* Si2ON2 (Cmc21), Zn on Si's site: DFT-HSE06 ZPL of the conduction-band-to-defect transition (initial charge state -1) 4.67 eV, lattice reorganization energy λ (e⁻ capture, initial q = -1) 1.00 eV, mean phonon energy ħω for electron capture at q = -1 98 meV, lower bound on the electron–phonon coupling strength (Huang–Rhys S) for electron capture at defect charge -1 10.2, configuration-coordinate crossing-point barrier for electron capture by the -1 charge state 3.36 eV, luminescence band maximum for radiative capture of an electron by the defect with charge -1 3.67 eV
* GaIr₂Sc (Fm3̄m, No. 225), under biaxial strain of -2% in the (110) plane: DFT-PBEsol V/N 14.4 Å^3/atom
* In₁₆.₇Sn₁₀.₆Al₈Ga₂.₇O₆₂.₁ glass: DFT-r2SCAN (remark: a learned potential made the glass) static k value 14.046
* PdNiBa₂ (R3m, No. 160): r2SCAN+rVV10 Ni-site Vzz 0.74 ×10²¹ V/m², nickel electric field gradient (EFG) asymmetry parameter 0.00, Ni quadrupolar coupling constant CQ (absolute value) 2.89 MHz, highest ν_NQR(Ni) 1.45 MHz, Pd-site Vzz 6.33 ×10²¹ V/m², palladium electric field gradient (EFG) asymmetry parameter 0.00
* orthorhombic LaRh(010)/tetragonal BaO₂(001) interface: r2SCAN+rVV10 shortest nearest-neighbour distance across the interface 2.10 Å, interface dipole 0.613 eV
* K6NiCl8 (Fm-3m): r2SCAN+U+rVV10 magnetisation μ0M 0.051 T
* SmBS₃ (Pna2₁, No. 33): DFT-r2SCAN εs 13.7
* CdYIO₆ (P3̄1c, No. 163): DFT-r2SCAN hole effective mass in the ab plane 6.4 mₑ, mh* (∥ c) 3.0 mₑ